- TiVBr6 (space group P-31m): r²SCAN+U+rVV10 electron effective mass m_n* (density of states) 6.5 mₑ, effective density of states in the conduction band at room temperature 4.1e+20 cm^-3, gap to the next-higher conduction band in the same spin channel 0.21 eV, m_h* 6.9 mₑ, m_dh* 12 mₑ, hole effective density of states (Nv) at room temperature 1e+21 cm^-3
- RbGe3As3 (space group Pnma): r²SCAN+rVV10 electron effective mass m_n* (density of states) 0.96 mₑ, effective density of states in the conduction band at room temperature 2.4e+19 cm^-3, energy separation to the next conduction band 0.00 eV, m_h* 0.83 mₑ, m_dh* 1.3 mₑ, hole effective density of states (Nv) at room temperature 3.8e+19 cm^-3